Task: estimate the r2SCAN result for InAl3Sb4 (space group P3m1).
Answer: frequency of the lowest Γ-point optical mode (negative values denote imaginary frequencies) 34.63 cm^-1, lattice thermal conductivity (κxx + κyy + κzz)/3 at 300 K 19.33 W/(m K), κL (⊥ c, 300 K) 23.14 W/(m K), c-axis κ_lat at 300 K 11.72 W/(m K) and Tr(κL)/3 at 300 K with zero isotopic mass variance 19.73 W/(m K)